Computed values

When RuTaSi in Cmcm, No. 63 is calculated with r2SCAN+rVV10, the unit cell volume (Z = 4) is 175.6 Å³.
We ran PBE on yttrium disilicide in P6/mmm, No. 191 and found that its unit cell volume (3 atoms) is 57.60 Å³ and its volume per atom is 19.20 Å³.
When CdAuCuSiTe<sub>4</sub> in I-4, No. 82 is calculated with r²SCAN, the unit cell volume is 469.7 Å³ and the number of formula units Z is 2.
We ran SCAN on rutile-type chromium dioxide and found that its unit cell volume (Z = 2) is 56.28 Å³.
We ran MACE-MPA-0 (machine-learned potential) on NiAgCaP<sub>2</sub> in I-4m2, No. 119 and found that its unit cell volume (10 atoms) is 166.5 Å³.
We ran MACE-MPA-0 (machine-learned potential) on SnThTe<sub>3</sub> in P2<sub>1</sub>/m, No. 11 and found that its unit cell volume (10 atoms) is 345.4 Å³ and its volume per atom is 34.54 Å³.
We ran rev-vdW-DF2 on ErKTe<sub>2</sub> in R-3m, No. 166 and found that its unit cell volume (hexagonal axes, Z = 3) is 413.4 Å³.
We ran r²SCAN on BiK<sub>3</sub>Cl<sub>6</sub> in Fm-3m, No. 225 and found that its unit cell volume is 1416 Å³, its number of formula units Z is 4 and its volume per atom is 35.41 Å³.
We ran PET-OMat-S (machine-learned potential) on NbSiC<sub>2</sub> in P3m1, No. 156 and found that its unit cell volume is 49.90 Å³, its number of atoms in the cell is 4 and its volume per atom is 12.48 Å³.
When PtLa in Cmcm, No. 63 is calculated with r²SCAN, the unit cell volume (8 atoms) is 202.4 Å³.
We ran r²SCAN on ordered BaAuGe<sub>0.5</sub>Si<sub>0.5</sub> in P-6m2, No. 187 and found that its unit cell volume is 166.4 Å³ and its number of atoms in the cell is 6.
We ran r2SCAN+rVV10 on Al<sub>7</sub>Ga<sub>2</sub>As<sub>9</sub> in P6<sub>3</sub>cm, No. 185 and found that its unit cell volume (Z = 2) is 816.1 Å³.
We ran LDA on WTaHf<sub>2</sub>S<sub>8</sub> in P3m1, No. 156 and found that its unit cell volume is 226.1 Å³ and its number of formula units Z is 1.
We ran PET-OMat-S (machine-learned potential) on lutetia in C2/m, No. 12 and found that its unit cell volume is 260.1 Å³, its number of atoms in the cell is 20 and its volume per atom is 13.01 Å³.
When sulphur dioxide in Fm-3m, No. 225 is calculated with LDA, the unit cell volume is 111.0 Å³ and the number of formula units Z is 4.
We ran PBE on In4Sb2AsP in P-42m and found that its unit cell volume is 256.9 Å³ and its number of formula units Z is 1.